First-principles data

ordered CoIn0.5Ga0.5 in #123
functional: r2SCAN
shear modulus of elasticity: 70.4 GPa
modulus of elasticity: 180 GPa
Poisson ratio (ν): 0.28
density ρ: 9.29 g/cm^3
B: 133 GPa
universal anisotropy factor AU: 0.64

Fe4AlSi3 in P4/mmm
functional: r2SCAN
shear modulus of elasticity: 165 GPa
modulus of elasticity: 408 GPa
Poisson ratio (ν): 0.24
density ρ: 6.69 g/cm^3
B: 260 GPa
universal anisotropy factor AU: 0.00

Ag3(O2)F2 in #12
functional: r2SCAN
shear modulus of elasticity: 10.5 GPa
modulus of elasticity: 29.9 GPa
Poisson ratio (ν): 0.42
density ρ: 6.89 g/cm^3
B: 48.9 GPa
universal anisotropy factor AU: 3.8

BaPdSbO6 in #149
functional: r2SCAN
shear modulus of elasticity: 23.2 GPa
modulus of elasticity: 64.3 GPa
Poisson ratio (ν): 0.39
density ρ: 5.49 g/cm^3
B: 88.4 GPa
universal anisotropy factor AU: 6.9

NaNbSiO5 in P21/c
functional: r2SCAN+rVV10
shear modulus of elasticity: 55 GPa
modulus of elasticity: 139 GPa

Hf3MnAl3Ge2 in #189
functional: r2SCAN
shear modulus of elasticity: 86.5 GPa
modulus of elasticity: 213 GPa
Poisson ratio (ν): 0.23
density ρ: 9.05 g/cm^3
B: 130 GPa
universal anisotropy factor AU: 0.34

SrHf2N3 in #164
functional: r2SCAN
shear modulus of elasticity: 142 GPa
modulus of elasticity: 344 GPa

CsClO3 in #160
functional: r2SCAN
shear modulus of elasticity: 9.7 GPa
modulus of elasticity: 24.7 GPa
Poisson ratio (ν): 0.27
density ρ: 3.66 g/cm^3
B: 17.4 GPa
universal anisotropy factor AU: 0.43
experiment: density = 3.57 g/cm³ (hexagonal, 298 K)